DFT results

Q: What does SCAN+rVV10 give for orthorhombic SrCaCl4 in Cmmm?
A: The cell volume is 365.1 Å³ and the number of atoms in the cell is 12.

Q: What does r²SCANh give for cubic Cs2TlAgBr6 in Fm-3m?
A: The cell volume (Z = 4) is 1380 Å³.

Task: estimate the r²SCAN+D3(BJ)-ATM result for Cu2ZnIn2S5 in Cm.
Answer: cell volume (Z = 2) 413.0 Å³ and volume per atom 20.65 Å³

Q: What does r²SCAN+U give for rhombohedral CoMn2MoO6 in R3?
A: The cell volume (hexagonal axes) is 332.7 Å³ and the number of atoms in the cell is 30.

Q: What does r2SCAN meta-GGA give for orthorhombic NaScV2O6 in Pmc21?
A: The cell volume is 199.6 Å³ and the number of atoms in the cell is 20.

Task: estimate the r²SCANh result for YWN2 in P-1.
Answer: cell volume 187.8 Å³ and number of formula units Z 4

Task: estimate the BEEF-vdW result for rhombohedral Mg2Zn3S2Se3 in R3m.
Answer: cell volume (hexagonal axes) 712.0 Å³ and number of formula units Z 3

Task: estimate the r2SCAN meta-GGA result for cubic Sc3InN4 in Pm-3m.
Answer: cell volume 94.43 Å³ and number of formula units Z 1